Compound  Symmetry  Functional  Result
tetragonal DyRu2Si2  #139  DFT (r2SCAN)  unit-cell volume (10 atoms) 164.7 Å³; volume per atom 16.47 Å³
SnPb3CGe3  P3m1  PET-OMAD-S (machine-learned potential)  unit-cell volume (Z = 1) 217.5 Å³; volume per atom 27.18 Å³
monoclinic ordered Sn0.25Ge0.75  #8  GFN1-xTB (tight binding)  unit-cell volume (24 atoms) 628.3 Å³; volume per atom 26.18 Å³
hexagonal SrB2C6  #191  DFT (r2SCAN)  unit-cell volume 112.1 Å³; number of atoms in the cell 9
tetragonal CdCrF4  #140  r2SCAN+U  unit-cell volume 304.6 Å³; number of atoms in the cell 24
hexagonal Zr6FeSn2  #189  r2SCAN+rVV10  unit-cell volume 190.8 Å³; number of atoms in the cell 9; volume per atom 21.20 Å³
WCo5P3  Amm2  DFT (r2SCAN)  unit-cell volume 200.7 Å³; number of atoms in the cell 18; volume per atom 11.15 Å³
rhombohedral Ge3Si11  #160  MACE-MPA-0 (machine-learned potential)  unit-cell volume (hexagonal axes) 881.4 Å³; number of atoms in the cell 42
orthorhombic Cs2AuH2  #64  r2SCAN+rVV10  unit-cell volume (20 atoms) 753.2 Å³; volume per atom 37.66 Å³
monoclinic RbLiBeI4  #11  r2SCAN+rVV10  unit-cell volume (Z = 2) 499.5 Å³; volume per atom 35.68 Å³
Zn3SnSi2O8  C2/m  hybrid DFT (HSE06)  unit-cell volume (Z = 2) 360.0 Å³
tetragonal CoPt2Ni5  #139  DFT (r2SCAN)  unit-cell volume (16 atoms) 191.0 Å³; volume per atom 11.94 Å³
triclinic Na3Cu3P2S8  #1  DFT (PBEsol)  unit-cell volume (16 atoms) 317.3 Å³
half-Heusler ScNiBi  #216  DFT (PBEsol)  unit-cell volume 234.5 Å³; number of formula units Z 4; volume per atom 19.54 Å³
orthorhombic IrSbSe2S  #62  r2SCAN+rVV10  unit-cell volume (20 atoms) 439.2 Å³
orthorhombic Ca2C3  #58  DFT (PBEsol)  unit-cell volume (Z = 2) 166.2 Å³
orthorhombic NdTmTe3  #62  r2SCAN+rVV10  unit-cell volume (Z = 4) 629.2 Å³
monoclinic Cs3RbHFBr2  #6  DFT (r2SCAN)  unit-cell volume 293.5 Å³; number of atoms in the cell 8
hexagonal CrNi5  #189  MACE-MPA-0 (machine-learned potential)  unit-cell volume (Z = 1) 65.96 Å³
cubic MgY2Al  #225  DFT (r2SCAN)  unit-cell volume (16 atoms) 400.0 Å³
L12 TaIr3  #221  DFT (PBEsol)  unit-cell volume (4 atoms) 58.66 Å³; volume per atom 14.66 Å³
tetragonal LaIr2SnP  #129  DFT (r2SCAN)  unit-cell volume 189.7 Å³; number of atoms in the cell 10
Al4HfTiO10  Amm2  MACE-MPA-0+D3(BJ) (machine-learned potential)  unit-cell volume 341.5 Å³; number of formula units Z 2; volume per atom 10.67 Å³
rhombohedral Ac2MnVO6  #148  r2SCAN+rVV10  unit-cell volume (hexagonal axes, Z = 3) 381.9 Å³